First-principles data

GFN1-xTB (tight binding) run on GaP (gallium(III) phosphide) [P-6m2] finished: relative energy vs. the sphalerite-type polymorph = 499.6 meV atom⁻¹